compound, symmetry, functional, remark, magnetic moment [μB/formula unit]
K2La2Mn3O10, I4/mmm, PBE+U, another spin order may be lower, 8.99
monoclinic Np1 Si2, C2/c, DFT-r2SCAN, -, 0.00
LaCuOS, P4/nmm, DFT-r2SCAN, -, 0.00
cubic O4 Pt3, Pm3̄n, DFT-r2SCAN, -, 0.00
tetragonal Fe2 In1 Ti1, P4/mmm, DFT-r2SCAN, -, 3.58
cubic Cr₃B₇O₁₃Cl, -, r²SCAN+U, -, 0.00
SrSmGa3O7, Cmm2, DFT-r2SCAN, 4f moments left out, 0.00
tetragonal Cd4 Ge3 P8 Si1, P4̄, DFT-r2SCAN, -, 0.00
triclinic Mn1 O4 Pt1, P1, r²SCAN+rVV10, -, 0.00
triclinic N2 O1 Ti2, P1, r²SCAN+rVV10, -, 0.00
tetragonal C2 Co4 Rh1 Ru1 Sc2, I4/mmm, SOGGA, another spin order may be lower, 0.95
orthorhombic Hg5 S1 Te4, Imm2, r²SCAN+rVV10, -, 0.00
trigonal Cu1 O6 Pt1 Sb1, P3̄1c, DFT-r2SCAN, -, 2.00
rhombohedral Bi1 Fe2 O6 Ti1, R3, DFT-HSE06, another spin order may be lower, 1.00
orthorhombic Bi2 Pt1 Y5, Pnma, r²SCAN+rVV10, -, 1.16
L12 CrPd₃, -, optB86b-vdW, -, 0.00
monoclinic Ag4 Fe2 S1 Se7 Sn2, Pm, DFT-HSE06, not the ground state, 8.0
monoclinic Cs1 Fe1 O4 V1, C2, r²SCAN+U, -, 0.00
tetragonal Fe1 Mn1 P1, P4/nmm, DFT-PBE, -, 0.00
orthorhombic Co3 Cu3 Sn2, Amm2, DFT-PBEsol, doubtful; another spin order may be lower, 1.77
La2Rh3C2, C2/m, DFT-r2SCAN, -, 0.00
tetragonal Eu1 Ru2 Si2, I4/mmm, DFT-r2SCAN, -, 7.0
monoclinic Co1 Fe1 Na1 O3, Cc, r²SCAN+U, -, 0.00
cubic Bi3 S6 Sc1, Ia3̄, r²SCAN+rVV10, -, 0.00